- ilmenite-type CuVO3 (R-3): r²SCAN+U, with faces that a learned potential relaxed and DFT didn't 5 nm particle formation energy from slabs optimized with a machine learning potential rather than DFT -1.736 eV per atom
- C49 ZrSi2, face: (0 1 0): r²SCAN, with faces that a learned potential relaxed and DFT didn't 5 nm particle formation energy from slabs optimized with a machine learning potential rather than DFT -0.411 eV per atom